DFT results

Zr₂AlO in P6₃/mmc by DFT (LDA) => mean density of states in a window of roughly ±0.2 eV centred on EF 0.656 states/eV per atom
Ti₄MgC₂P in P6̄m2 by OFR2 => mean density of states in a window of roughly ±0.2 eV centred on EF 0.685 states/eV per atom
Nb₆Mo₅Cu in Immm, (001) surface, 20.2 Å film by DFT (PBEsol) => mean density of states in a window of roughly ±0.2 eV centred on EF 0.808 states/eV per atom
WZrS2Se2 in P3m1 by r²SCAN+rVV10 => mean density of states in a window of roughly ±0.2 eV centred on EF 0.275 states/eV per atom